Simulation summary

crystal & symmetry & functional & result \\
\hline
monoclinic CoNa3O6Ti2 & C2/m & DFT-PBEsol & volume of the unit cell 249.4 Å³; number of atoms in the cell 24; volume per atom 10.39 Å³ \\
monoclinic In2S3SeZn & Cm & PET-OMat-S (machine-learned potential) & volume of the unit cell (Z = 2) 359.1 Å³ \\
orthorhombic La2Te3 & Fddd & PET-OMat-S (machine-learned potential) & volume of the unit cell (Z = 16) 3356 Å³ \\
CuMgInTe3 & Cm & r²SCAN+rVV10 & volume of the unit cell (Z = 2) 372.2 Å³ \\
NbC & P63/mmc & DFT-PBEsol & volume of the unit cell 43.91 Å³; number of atoms in the cell 4; volume per atom 10.98 Å³ \\
BaCaMg4As4 & P2/m & LAK & volume of the unit cell 257.2 Å³; number of atoms in the cell 10 \\
monoclinic Ac2O6TcV & P2_1/c & DFT-r2SCAN & volume of the unit cell (Z = 2) 259.8 Å³ \\
Ti3W2NiCu3 & I4mm & DFT-r2SCAN & volume of the unit cell 250.7 Å³; number of formula units Z 2; volume per atom 13.93 Å³ \\